{"formula": "LuSbO4", "sg": "C2/c", "xc": "HSE", "avg. distance from Sb to its 6 NNs [Å]": 2.012}
{"formula": "Pt3In7", "sg": "Im-3m", "xc": "r²SCAN", "formation energy per atom [eV/atom]": -0.54}
{"formula": "As2S2Te", "sg": "R3m", "xc": "DFT-LDA", "calculated electronic band gap [eV]": 0.77}
{"formula": "MoPt2Au", "sg": "P4/mmm", "xc": "r²SCAN", "mean Mo Bader volume [Å3]": 12.4, "mean Pt Bader volume [Å3]": 16.9, "mean Au Bader volume [Å3]": 16.9}
{"formula": "Zr2Pt2Ga", "sg": "C2/c", "case": "(010) surface, 5.6 Å film", "xc": "vdW-DF2", "DOS within ~0.2 eV of EF [states/eV per atom]": 0.933}
{"formula": "Fr2LiCrF6", "sg": "P-3m1", "xc": "r2SCAN+U", "convex hull distance ΔE_hull [meV atom⁻¹]": 0.0, "D_calc [g/cm3]": 5.74, "formation energy with SOC [eV/atom]": -3.109}
{"formula": "Fr5OsO6", "sg": "C2/m", "xc": "r2SCAN shifted to the HSE06 gap", "long-wavelength refractive index": 2.39, "clamped-ion dielectric permittivity ε(∞)": 5.71, "refractive index at 589 nm": 1.98, "long-wavelength birefringence": 0.196, "birefringence at a wavelength of 589 nm": 0.313, "threshold energy for direct absorption of 1 per micrometer [eV]": 1.33}
{"formula": "MgMn3TiO8", "sg": "C2/m", "xc": "r2SCAN+U", "shear modulus μ [GPa]": 58.9, "Young's modulus (Y) [GPa]": 149, "Poisson's ratio ν": 0.26, "D_calc [g/cm3]": 3.98, "modulus of hydrostatic compression [GPa]": 93.3, "Ranganathan–Ostoja-Starzewski anisotropy index": 2.7}
{"formula": "Ba8Mn3N8", "sg": "C2/m", "xc": "r²SCAN", "electronic DOS at the Fermi energy [per eV per atom]": 0.40}
{"formula": "LiBe2AsH2", "sg": "P21/m", "xc": "r2SCAN shifted to the HSE06 gap", "refractive index at 589 nm at 30° to the c axis": 2.23, "refractive index along the b axis at 589 nm": 2.40, "refractive index at 589 nm for light polarized at 56° to a": 2.47}
{"formula": "(001)-oriented SrCu2Ge2 surface", "sg": "I4/mmm", "case": "outermost layer half a plane of Sr, subsurface Ge", "xc": "r²SCAN", "surface energy γ [J/m^2]": 1.20}
{"formula": "chalcopyrite lithium indium telluride", "case": "electron transport", "xc": "HSE06+SOC", "Seebeck coefficient at 600 K and a carrier concentration of 1e+18 cm⁻³ [μV K⁻¹]": -479, "Seebeck coefficient at 600 K and a carrier concentration of 1e+19 cm⁻³ [μV K⁻¹]": -296, "Seebeck coefficient at 600 K and a carrier concentration of 1e+20 cm⁻³ [μV K⁻¹]": -177, "Seebeck coefficient at 600 K and a carrier concentration of 1e+21 cm⁻³ [μV K⁻¹]": -99}
{"formula": "LaPd5", "sg": "P6/mmm", "xc": "r²SCAN", "D_calc [g/cm3]": 10.08, "decomposition energy (negative if stable) [meV atom⁻¹]": -36, "E_coh per atom [eV/atom]": 4.67, "total density of states (TDOS) at EF [per eV per atom]": 0.99}
{"formula": "(0001)-oriented Zr6CN3 surface", "sg": "R3", "case": "outermost layer N, subsurface 3 Zr, N and C and, on the other side, outermost layer N, subsurface 3 Zr and C", "xc": "r²SCAN", "mean E_surf [J/m^2]": 2.46, "mean direction-averaged surface stress (tensile positive) [N/m]": -1.6}
{"formula": "Ta2Mo3", "sg": "I4/mmm", "case": "on the lattice of W2Mo3", "xc": "HSE", "DOS within ~0.2 eV of EF [states/eV per atom]": 0.407}
{"formula": "stannite Ag2ZnSiSe4", "sg": "I-42m", "case": "-1.5% (001) biaxial strain", "xc": "HSE", "unit cell dimension a [Å]": 5.506, "c-axis length [Å]": 12.71, "D_calc [g/cm3]": 5.388, "average nearest-neighbor distance [Å]": 2.402, "minimum first-shell coordination distance d_min of Ag [Å]": 2.654, "longest Ag–X distance (X = first-shell neighbor) [Å]": 2.654}